First-principles data

Calculations on tetragonal AgPtPd₆ (P4/mmm) with DFT (r2SCAN) yield an energy above hull of 18 meV/atom, a cohesive energy of 4.16 eV/atom, a states at Fermi level of 1.08 per eV per atom, an unenhanced Sommerfeld coefficient of 20.40 mJ/(mol K²), a density of 12.82 g/cm³ and a formation energy with spin-orbit coupling of -0.021 eV/atom. Calculations on cubic GaCuRh₂ (Fm3̄m) with DFT (r2SCAN) yield an energy above hull of 18 meV/atom, a cohesive energy of 4.81 eV/atom, a states at Fermi level of 0.80 per eV per atom, an unenhanced Sommerfeld coefficient of 7.56 mJ/(mol K²) and a density of 10.77 g/cm³. With DFT (r2SCAN), we obtain for hexagonal GaV₄GeC₂ (P6̄m2) an energy above hull of 2 meV/atom, a cohesive energy of 5.64 eV/atom, a states at Fermi level of 0.43 per eV per atom, an unenhanced Sommerfeld coefficient of 8.08 mJ/(mol K²) and a density of 6.54 g/cm³. Calculations on Y4CuAl12 (Im-3m) with DFT (r2SCAN) yield an energy above hull of 32 meV/atom, a cohesive energy of 4.17 eV/atom, a states at Fermi level of 0.31 per eV per atom, an unenhanced Sommerfeld coefficient of 12.6 mJ/(mol K²) and a density of 3.88 g/cm³. With DFT (r2SCAN), we obtain for orthorhombic Pt₃Mn (Cmmm) an energy above hull of 59 meV/atom, a cohesive energy of 5.52 eV/atom, a states at Fermi level of 0.80 per eV per atom, an unenhanced Sommerfeld coefficient of 7.60 mJ/(mol K²), a density of 17.66 g/cm³ and a formation energy with spin-orbit coupling of -0.433 eV/atom. With DFT (r2SCAN), we obtain for monoclinic Sn₂Pd₂Ba (P2₁/m) an energy above hull of 0.0 meV/atom, a cohesive energy of 4.10 eV/atom, a states at Fermi level of 0.49 per eV per atom, an unenhanced Sommerfeld coefficient of 5.80 mJ/(mol K²), a density of 7.96 g/cm³ and a formation energy with spin-orbit coupling of -0.748 eV/atom. Calculations on tetragonal ZnRuSc₂ (P4/mmm) with DFT (r2SCAN) yield an energy above hull of 0.0 meV/atom, a cohesive energy of 4.52 eV/atom, a states at Fermi level of 0.57 per eV per atom, an unenhanced Sommerfeld coefficient of 5.40 mJ/(mol K²) and a density of 6.09 g/cm³. With r2SCAN+rVV10, we obtain for orthorhombic WNb₃Se₂S₆ (Imm2) an energy above hull of 29 meV/atom, a cohesive energy of 5.46 eV/atom, a states at Fermi level of 0.30 per eV per atom, an unenhanced Sommerfeld coefficient of 8.6 mJ/(mol K²), a density of 5.67 g/cm³ and a formation energy with spin-orbit coupling of -1.069 eV/atom. With DFT (r2SCAN), we obtain for cubic InCuPdZr (F4̄3m) an energy above hull of 0.0 meV/atom, a cohesive energy of 4.55 eV/atom, a states at Fermi level of 0.37 per eV per atom, an unenhanced Sommerfeld coefficient of 3.48 mJ/(mol K²) and a density of 9.12 g/cm³. With DFT (r2SCAN), we obtain for monoclinic Rh₃Fe₉B₄ (Pm) an energy above hull of 62 meV/atom, a cohesive energy of 5.39 eV/atom, a states at Fermi level of 0.50 per eV per atom, an unenhanced Sommerfeld coefficient of 18.7 mJ/(mol K²) and a density of 8.44 g/cm³. Calculations on Au2Sn (Pnma) with DFT (r2SCAN) yield an energy above hull of 19 meV/atom, a cohesive energy of 3.44 eV/atom, a states at Fermi level of 0.33 per eV per atom, an unenhanced Sommerfeld coefficient of 2.31 mJ/(mol K²), a density of 13.64 g/cm³ and a formation energy with spin-orbit coupling of -0.065 eV/atom. With DFT (r2SCAN), we obtain for Sc3Au2Zn (P4/mmm) an energy above hull of 9 meV/atom, a cohesive energy of 4.11 eV/atom, a states at Fermi level of 0.62 per eV per atom, an unenhanced Sommerfeld coefficient of 8.76 mJ/(mol K²), a density of 8.62 g/cm³ and a formation energy with spin-orbit coupling of -0.734 eV/atom. With DFT (r2SCAN), we obtain for NaCuZrTeSe2 (Cmcm) an energy above hull of 18 meV/atom, a cohesive energy of 4.12 eV/atom, a states at Fermi level of 0.05 per eV per atom, an unenhanced Sommerfeld coefficient of 0.66 mJ/(mol K²), a density of 5.28 g/cm³ and a formation energy with spin-orbit coupling of -1.115 eV/atom. Calculations on orthorhombic CoCaSi₂ (Cmcm) with DFT (r2SCAN) yield an energy above hull of 28 meV/atom, a cohesive energy of 4.55 eV/atom, a states at Fermi level of 0.35 per eV per atom, an unenhanced Sommerfeld coefficient of 3.28 mJ/(mol K²) and a density of 3.93 g/cm³. With DFT (r2SCAN), we obtain for tetragonal HfMgSc₂ (P4/mmm) an energy above hull of 5 meV/atom, a cohesive energy of 4.05 eV/atom, a states at Fermi level of 0.88 per eV per atom, an unenhanced Sommerfeld coefficient of 8.24 mJ/(mol K²), a density of 5.19 g/cm³ and a formation energy with spin-orbit coupling of -0.022 eV/atom. With DFT (r2SCAN), we obtain for monoclinic Pd₂Ni₇Fe (P2/m) an energy above hull of 100 meV/atom, a cohesive energy of 4.51 eV/atom, a states at Fermi level of 0.96 per eV per atom, an unenhanced Sommerfeld coefficient of 22.6 mJ/(mol K²) and a density of 9.66 g/cm³. With DFT (r2SCAN), we obtain for Ni3Pt2B2 (C2/m) an energy above hull of 35 meV/atom, a cohesive energy of 5.62 eV/atom, a states at Fermi level of 0.42 per eV per atom, an unenhanced Sommerfeld coefficient of 6.93 mJ/(mol K²), a density of 13.33 g/cm³ and a formation energy with spin-orbit coupling of -0.229 eV/atom. Calculations on Co5Al3 (Cmmm) with DFT (r2SCAN) yield an energy above hull of 26 meV/atom, a cohesive energy of 4.68 eV/atom, a states at Fermi level of 0.21 per eV per atom, an unenhanced Sommerfeld coefficient of 3.92 mJ/(mol K²) and a density of 6.83 g/cm³. With DFT (r2SCAN), we obtain for ZrNbO4 (P21/c) an energy above hull of 99 meV/atom, a cohesive energy of 7.08 eV/atom, a states at Fermi level of 0.19 per eV per atom, an unenhanced Sommerfeld coefficient of 2.64 mJ/(mol K²) and a density of 5.52 g/cm³. Calculations on MoPt6Ag (P4/mmm) with DFT (r2SCAN) yield an energy above hull of 17 meV/atom, a cohesive energy of 5.51 eV/atom, a states at Fermi level of 0.78 per eV per atom, an unenhanced Sommerfeld coefficient of 14.72 mJ/(mol K²), a density of 18.52 g/cm³ and a formation energy with spin-orbit coupling of -0.172 eV/atom. With DFT (r2SCAN), we obtain for tetragonal PbPd₂Lu₂ (P4/mbm) an energy above hull of 0.0 meV/atom, a cohesive energy of 4.80 eV/atom, a states at Fermi level of 0.52 per eV per atom, an unenhanced Sommerfeld coefficient of 6.10 mJ/(mol K²), a density of 12.01 g/cm³ and a formation energy with spin-orbit coupling of -0.857 eV/atom. With DFT (r2SCAN), we obtain for monoclinic IrEu₂LiO₆ (P2₁/c) an energy above hull of 0.0 meV/atom, a cohesive energy of 5.29 eV/atom, a states at Fermi level of 0.68 per eV per atom, an unenhanced Sommerfeld coefficient of 16.0 mJ/(mol K²), a density of 8.45 g/cm³ and a formation energy with spin-orbit coupling of -2.296 eV/atom. With DFT (r2SCAN), we obtain for hexagonal Al₃Cu₂RhHf₃ (P6̄2m) an energy above hull of 0.0 meV/atom, a cohesive energy of 5.41 eV/atom, a states at Fermi level of 0.58 per eV per atom, an unenhanced Sommerfeld coefficient of 12.24 mJ/(mol K²), a density of 9.55 g/cm³ and a formation energy with spin-orbit coupling of -0.618 eV/atom. Calculations on orthorhombic Co₂V₄Si₅ (Ibam) with DFT (r2SCAN) yield an energy above hull of 66 meV/atom, a cohesive energy of 5.17 eV/atom, a states at Fermi level of 0.44 per eV per atom, an unenhanced Sommerfeld coefficient of 11.4 mJ/(mol K²) and a density of 5.76 g/cm³. Calculations on orthorhombic FeMgB₄ (Pbam) with DFT (r2SCAN) yield an energy above hull of 0.0 meV/atom, a cohesive energy of 5.41 eV/atom, a states at Fermi level of 0.015 per eV per atom, an unenhanced Sommerfeld coefficient of 0.24 mJ/(mol K²) and a density of 4.03 g/cm³. With DFT (r2SCAN), we obtain for monoclinic BiCoLa₄ (C2/m) an energy above hull of 88 meV/atom, a cohesive energy of 4.20 eV/atom, a states at Fermi level of 0.94 per eV per atom, an unenhanced Sommerfeld coefficient of 13.32 mJ/(mol K²), a density of 7.38 g/cm³ and a formation energy with spin-orbit coupling of -0.397 eV/atom. With r2SCAN+rVV10, we obtain for orthorhombic PtF₆ (Pnma) an energy above hull of 0.0 meV/atom, a cohesive energy of 2.88 eV/atom, a states at Fermi level of 0.88 per eV per atom, an unenhanced Sommerfeld coefficient of 14.63 mJ/(mol K²), a density of 5.77 g/cm³ and a formation energy with spin-orbit coupling of -1.296 eV/atom. With DFT (r2SCAN), we obtain for rhombohedral Co₃CrHf₂ (R3̄m) an energy above hull of 121 meV/atom, a cohesive energy of 5.23 eV/atom, a states at Fermi level of 0.84 per eV per atom, an unenhanced Sommerfeld coefficient of 11.82 mJ/(mol K²), a density of 11.44 g/cm³ and a formation energy with spin-orbit coupling of -0.171 eV/atom. Calculations on monoclinic Ga₃Zn₂Sr₂ (C2/m) with DFT (r2SCAN) yield an energy above hull of 118 meV/atom, a cohesive energy of 2.51 eV/atom, a states at Fermi level of 0.48 per eV per atom, an unenhanced Sommerfeld coefficient of 7.91 mJ/(mol K²) and a density of 5.02 g/cm³. Calculations on tetragonal Sn₄AgCu₃Sr₂ (P4̄m2) with DFT (r2SCAN) yield an energy above hull of 28 meV/atom, a cohesive energy of 3.47 eV/atom, a states at Fermi level of 0.38 per eV per atom, an unenhanced Sommerfeld coefficient of 8.9 mJ/(mol K²), a density of 6.89 g/cm³ and a formation energy with spin-orbit coupling of -0.348 eV/atom. Calculations on orthorhombic Al₃Cu₈Y₃ (Immm) with DFT (r2SCAN) yield an energy above hull of 61 meV/atom, a cohesive energy of 4.19 eV/atom, a states at Fermi level of 0.49 per eV per atom, an unenhanced Sommerfeld coefficient of 16.2 mJ/(mol K²) and a density of 6.24 g/cm³. With r2SCAN+rVV10, we obtain for InTiTe2 (R3m) an energy above hull of 77 meV/atom, a cohesive energy of 3.72 eV/atom, a states at Fermi level of 0.16 per eV per atom, an unenhanced Sommerfeld coefficient of 1.52 mJ/(mol K²), a density of 6.30 g/cm³ and a formation energy with spin-orbit coupling of -0.572 eV/atom.